Simulation summary

Calculations on LiReO4(001) surface [P-1] (terminated by 3 O, with Li beneath, from the bulk band edges) with HSE06 yield a surface ionization potential of 9.41 eV.
Calculations on Tl2CS3(001) surface [C2/c] (S-terminated, with Tl beneath, from the bulk band edges) with HSE06 yield a surface ionization potential of 4.94 eV.
Calculations on bixbyite Ho2O3(201) surface (O-terminated, with Ho, HoO2, 2 O and O beneath, from the bulk band edges) with r2SCAN (remark: 4f levels left out) yield a surface ionization potential of 6.21 eV.
With r2SCAN+D3(BJ), we obtain for SrCa4S5(010) surface [C2/m] (d_slab = 8.1 Å) a surface ionization potential of 4.59 eV.
With r2SCAN+U, we obtain for Ba3NiNb2O9(10-11) surface [P-3m1] (terminated by half a layer of NiO2, with BaO beneath, from the bulk band edges) a surface ionization potential of 5.58 eV.
With optB88-vdW, we obtain for a nanosheet of Sb2SSe2 (bilayer, parallel stacking, Se over Se) an ionization potential of 5.59 eV.
Calculations on K2PbCr2O8(01-12) surface [R-3m] (O-terminated, with K beneath, from the bulk band edges) with HSE06 yield a surface ionization potential of 7.12 eV.
With mTASK, we obtain for a neutral Se antisite on the Te site (SeTe) (next to 2 Mo and 1 W) in a sheet of WMo2Se3Te3 (periodic cell with 27 atoms) (remark: doubtful) an ionization potential of 4.76 eV.
With r2SCAN+rVV10, we obtain for the (110) surface of Ge2ON2 [Cmc21] a surface ionization potential of 6.81 eV.
With r2SCAN+U, we obtain for Y2CoF8(111) surface [C2/m] (terminated by 2 F, with F beneath, from the bulk band edges) a surface ionization potential of 6.97 eV.
Calculations on the (10-10) surface of SrCaVF6 [P-31c] (ending in Ca (out of CaVF2) over 2 F, VF2 (out of CaVF2) and 2 F, from the bulk band edges) with HSE06 yield a surface ionization potential of 3.25 eV.
Calculations on BaAgAsS3(11-1) surface [C2/m] (terminated by half a layer of S, with As beneath, from the bulk band edges) with r2SCAN+rVV10 yield a surface ionization potential of 5.90 eV.
Calculations on MgCrO4(011) surface [Cmcm] (terminated by 4 O, with Cr beneath, from the bulk band edges) with r2SCAN yield a surface ionization potential of 8.45 eV.
Calculations on the (10-10) surface of Mn4B2S6O25 [P-3] (ending in O over O, from the bulk band edges) with HSE06 yield a surface ionization potential of 8.57 eV.
Calculations on BaAg2S2(10-12) surface [P-3m1] (S-terminated, with Ag beneath, from the bulk band edges) with r2SCAN yield a surface ionization potential of 4.67 eV.
With HSE06, we obtain for Sr2Pt3O8(0001) surface [R-3m] (Sr-terminated, with 3 O beneath, from the bulk band edges) a surface ionization potential of 2.99 eV.